Task: estimate the DFT (LDA) result for manganese(II) chloride in #12.
Answer: unit cell volume 123.1 Å³ and number of formula units Z 2

Q: What does DFT-PBEsol give for rubidium azide in #166?
A: The cell volume V (hexagonal axes) is 277.4 Å³ and the number of atoms in the cell is 12.

Task: estimate the r²SCAN+U result for K2AgCoF6 in #225.
Answer: unit cell volume (40 atoms) 613.6 Å³

Q: What does r²SCAN+rVV10 give for BF3·HF in #2?
A: The cell volume V (12 atoms) is 130.9 Å³.

Task: estimate the DFT-r2SCAN result for ScAl2 in #191.
Answer: unit-cell volume (3 atoms) 54.61 Å³

Task: estimate the DFT-PBEsol result for AgAu4Sn in C2/m.
Answer: cell volume (Z = 2) 213.8 Å³ and volume per atom 17.82 Å³

Q: What does r²SCAN+U give for AgMnF6 in #2?
A: The volume of the unit cell is 101.5 Å³, the number of atoms in the cell is 8 and the volume per atom is 12.69 Å³.

Task: estimate the CHGNet 0.3.0 (machine-learned potential) result for rock-salt magnesium sulfide.
Answer: unit cell volume 142.8 Å³ and number of atoms in the cell 8

Q: What does DFT-PBE give for Ba4HgSnS6 in P-3m1?
A: The unit-cell volume (12 atoms) is 356.4 Å³.

Task: estimate the MACE-MPA-0 (machine-learned potential) result for ScGaN2 in #123.
Answer: conventional cell volume 43.27 Å³ and number of formula units Z 1

Q: What does DFT-PBEsol give for Hf6Nb2Mn11 in P-6m2?
A: The conventional cell volume (Z = 1) is 268.7 Å³.

Task: estimate the DFT (LDA) result for MgSiSe3 in #148.
Answer: unit-cell volume (hexagonal axes) 624.1 Å³ and number of formula units Z 6